Calculated properties

tetragonal MgTi2FeIr2Ga2 (P-4m2, tetragonal) by r2SCAN meta-GGA => elastic stiffness C11 302 GPa, elastic stiffness C12 64.8 GPa, elastic stiffness C13 149 GPa, elastic stiffness C33 204 GPa, elastic stiffness C44 113 GPa, elastic stiffness C66 31.2 GPa
triclinic C14H28N2O12Zn (P-1, triclinic) by r2SCAN+rVV10 => elastic stiffness C24 0.6 GPa, elastic stiffness C25 -5.0 GPa, elastic stiffness C26 4.3 GPa, elastic stiffness C34 -21.1 GPa, elastic stiffness C35 -10.5 GPa, elastic stiffness C36 7.4 GPa
triclinic Sr11Ru10O33 (P-1, triclinic) by r2SCAN meta-GGA => elastic stiffness C45 3.3 GPa, elastic stiffness C46 2.6 GPa, elastic stiffness C56 2.0 GPa
Dy2Al (Pnma) by r2SCAN meta-GGA => elastic stiffness C44 39.2 GPa, elastic stiffness C55 23.8 GPa, elastic stiffness C66 42.6 GPa
MnCoB3 (Cmcm) by r2SCAN meta-GGA => elastic stiffness C44 196 GPa, elastic stiffness C55 141 GPa, elastic stiffness C66 160 GPa
orthorhombic perovskite terbium scandate by r2SCAN meta-GGA => elastic stiffness C44 85.3 GPa, elastic stiffness C55 87.7 GPa, elastic stiffness C66 109 GPa
PdAu4Sn (C2/m) by r2SCAN meta-GGA => elastic stiffness C46 2.6 GPa
monoclinic Mg2RhGeSi (C2/m, monoclinic) by r2SCAN meta-GGA => elastic stiffness C44 27.8 GPa, elastic stiffness C55 63.6 GPa, elastic stiffness C66 46.9 GPa, elastic stiffness C15 3.8 GPa, elastic stiffness C25 12.8 GPa, elastic stiffness C35 1.0 GPa
PbC4NH5S2 (P-1) by r2SCAN meta-GGA => elastic stiffness C45 2.9 GPa, elastic stiffness C46 0.4 GPa, elastic stiffness C56 0.7 GPa
monoclinic Ba3RhPd (P21/m, monoclinic) by r2SCAN meta-GGA => elastic stiffness C46 1.2 GPa
rhombohedral CaY3Rh8 (R3m, rhombohedral) by r2SCAN meta-GGA => elastic stiffness C11 253 GPa, elastic stiffness C12 118 GPa, elastic stiffness C13 107 GPa, elastic stiffness C33 264 GPa, elastic stiffness C44 57.7 GPa, elastic stiffness C14 -14.3 GPa
tetragonal Sr2AgAu4Ge3 (P-4m2, tetragonal) by r2SCAN meta-GGA => elastic stiffness C11 117 GPa, elastic stiffness C12 44.3 GPa, elastic stiffness C13 73.0 GPa, elastic stiffness C33 113 GPa, elastic stiffness C44 18.3 GPa, elastic stiffness C66 13.8 GPa
monoclinic Zn7Al3 (C2/m, monoclinic) by r2SCAN meta-GGA => elastic stiffness C46 -0.5 GPa
monoclinic FePO4 (P21/c) by r2SCAN+U => elastic stiffness C46 -11.5 GPa
monoclinic SrV2SbO8 (C2/m, monoclinic) by r2SCAN+U => elastic stiffness C11 68.1 GPa, elastic stiffness C12 40.0 GPa, elastic stiffness C13 21.8 GPa, elastic stiffness C22 167 GPa, elastic stiffness C23 56.2 GPa, elastic stiffness C33 109 GPa
monoclinic Cs2Ba3Cu2Sb2S10 (C2/m, monoclinic) by r2SCAN+rVV10 => elastic stiffness C11 52.1 GPa, elastic stiffness C12 25.6 GPa, elastic stiffness C13 24.2 GPa, elastic stiffness C22 58.5 GPa, elastic stiffness C23 24.2 GPa, elastic stiffness C33 65.9 GPa
monoclinic CrTaTe4 (C2/m, monoclinic) by r2SCAN+rVV10 => elastic stiffness C46 -11.7 GPa
monoclinic La4B4Br5 (C2/m, monoclinic) by r2SCAN+rVV10 => elastic stiffness C46 6.4 GPa
ZnIn2Se2S2 (P1) by r2SCAN+rVV10 => elastic stiffness C45 0.0 GPa, elastic stiffness C46 -0.1 GPa, elastic stiffness C56 0.4 GPa
CaIn2Sn (P4/mmm) by r2SCAN meta-GGA => elastic stiffness C11 66.2 GPa, elastic stiffness C12 36.7 GPa, elastic stiffness C13 33.9 GPa, elastic stiffness C33 64.3 GPa, elastic stiffness C44 16.4 GPa, elastic stiffness C66 23.0 GPa
triclinic C7H11NO8Sr (P-1, triclinic) by r2SCAN+rVV10 => elastic stiffness C24 1.0 GPa, elastic stiffness C25 -1.9 GPa, elastic stiffness C26 0.4 GPa, elastic stiffness C34 2.0 GPa, elastic stiffness C35 -12.3 GPa, elastic stiffness C36 10.8 GPa
orthorhombic Ba2MgSe3 (Pnma, orthorhombic) by r2SCAN+rVV10 => elastic stiffness C44 24.1 GPa, elastic stiffness C55 23.9 GPa, elastic stiffness C66 30.0 GPa
SmCo2Al8 (Pbam) by r2SCAN meta-GGA => elastic stiffness C44 91.9 GPa, elastic stiffness C55 86.1 GPa, elastic stiffness C66 74.6 GPa
AuCu3-type uranium trialuminide by r2SCAN meta-GGA => elastic stiffness C11 166 GPa, elastic stiffness C12 49.4 GPa, elastic stiffness C44 76.7 GPa